Computed values

Within r²SCAN with HSE06 band edges, Zr substituting for Lu in scheelite-type LuO₄V (remark: further charges may be stable) is found to have a donor level (1+/0) above Ev of 3.34 eV and a donor level (1+/0) below Ec of 0.84 eV.
A Th-on-Rb antisite defect in rubidium thorium molybdenum oxide (Rb₄ThMo₄O₁₆) (C2/c, no. 15) (site 8f at 0.11 0.25 0.21) was studied in HSE06, where its triple donor level (3+/2+) above Ev equals 3.63 eV, its triple donor level (3+/2+) below Ec equals 1.52 eV, its double donor level (2+/1+) above Ev equals 3.67 eV, its double donor level (2+/1+) below Ec equals 1.47 eV, its donor level (1+/0) above Ev equals 4.29 eV and its donor level (1+/0) below Ec equals 0.85 eV.
A Ge-on-Cd antisite defect in wurtz-stannite Ag₂CdGeS₄ was studied in r²SCAN with HSE06 band edges (remark: further charges may be stable), where its transition level (2+/0) above Ev equals 0.58 eV and its transition level (2+/0) below Ec equals 1.18 eV.
Within HSE06, the Ga-Zn pair (Ga_Sb–Zn_Ga) in gallium antimonide (GaSb) is found to have a double acceptor level (1-/2-) above Ev of 0.73 eV and a double acceptor level (1-/2-) below Ec of 0.03 eV.
Ba vacancy in BaMg5As4 (P-3m1) was studied in HSE06, where its acceptor level (0/1-) above Ev equals 0.01 eV, its acceptor level (0/1-) below Ec equals 1.37 eV, its double acceptor level (1-/2-) above Ev equals 0.04 eV and its double acceptor level (1-/2-) below Ec equals 1.34 eV.
A Hf interstitial in Hf₂N₂S (Immm, no. 71) was studied in HSE06 (remark: further charges may be stable), where its donor level (1+/0) above Ev equals 2.92 eV and its donor level (1+/0) below Ec equals 0.29 eV.
S substituting for F in magnesium gold fluoride (MgAu₂F₈) (P2₁/c, no. 14) (site 4e at 0.43 0.7 0.28) was studied in HSE06, where its donor level (1+/0) above Ev equals 1.71 eV, its donor level (1+/0) below Ec equals 2.47 eV, its acceptor level (0/1-) above Ev equals 3.65 eV and its acceptor level (0/1-) below Ec equals 0.53 eV.
A vacancy on the Ag sublattice in Ag₂MgSiTe₄ (I4̄2m, no. 121) was studied in r²SCAN+rVV10 with HSE06 band edges, where its acceptor level (0/1-) above Ev equals 0.07 eV and its acceptor level (0/1-) below Ec equals 1.35 eV.
F substituting for O in α-OPb (P4/nmm, no. 129) was studied in r²SCAN+rVV10 with HSE06 band edges (remark: further charges may be stable), where its donor level (1+/0) above Ev equals 1.87 eV and its donor level (1+/0) below Ec equals 0.02 eV.
Sn substituting for In in wolframite InO₄Ta was studied in HSE06, where its transition level (1+/1-) above Ev equals 4.26 eV and its transition level (1+/1-) below Ec equals 1.04 eV.
Within HSE06, a vacancy on the Zn sublattice in C₁₀H₁₀N₂S₆Zn (C2/c, no. 15) (remark: further charges may be stable) is found to have a transition level (0/2-) above Ev of 3.10 eV and a transition level (0/2-) below Ec of 0.20 eV.
S substituting for O in non-crystalline O₀.₆₃₆₄Zr₀.₁₈₁₈Al₀.₁₈₁₈ (mean over sites) was studied in HSE06 (remark: this method failed its lab check; a learned potential made the glass), where its double donor level (2+/1+) above Ev equals 2.72 eV, its double donor level (2+/1+) below Ec equals 2.55 eV, its donor level (1+/0) above Ev equals 1.50 eV, its donor level (1+/0) below Ec equals 3.77 eV, its transition level (2+/0) above Ev equals 2.11 eV and its transition level (2+/0) below Ec equals 3.16 eV.
Within r²SCAN with HSE06 band edges, Mg vacancy in Cu2MgSnS4 (I-42m) (remark: further charges may be stable) is found to have an acceptor level (0/1-) above Ev of 0.25 eV, an acceptor level (0/1-) below Ec of 1.23 eV, a double acceptor level (1-/2-) above Ev of 0.47 eV and a double acceptor level (1-/2-) below Ec of 1.01 eV.
The Ge-Zr pair (Ge_Al–Zr_Al) in sapphire (Al₂O₃) was studied in HSE06, where its transition level (2+/0) above Ev equals 4.67 eV, its transition level (2+/0) below Ec equals 3.43 eV, its acceptor level (0/1-) above Ev equals 6.71 eV, its acceptor level (0/1-) below Ec equals 1.40 eV, its double acceptor level (1-/2-) above Ev equals 6.93 eV and its double acceptor level (1-/2-) below Ec equals 1.18 eV.
The Al-H pair (Al_Sc–Hᵢ) in cubic O₃Sc₂ was studied in PBE0 (remark: Al_Sc–H_i(-1) is lower with its parts further apart), where its transition level (1+/1-) above Ev equals 4.34 eV.
Within r²SCAN with HSE06 band edges, a vacancy on the B sublattice in BO₃SbSr₃ (P6₃/mmc, no. 194) is found to have an acceptor level (0/1-) above Ev of 0.07 eV, an acceptor level (0/1-) below Ec of 2.85 eV, a double acceptor level (1-/2-) above Ev of 0.84 eV, a double acceptor level (1-/2-) below Ec of 2.08 eV, a triple acceptor level (2-/3-) above Ev of 1.26 eV and a triple acceptor level (2-/3-) below Ec of 1.66 eV.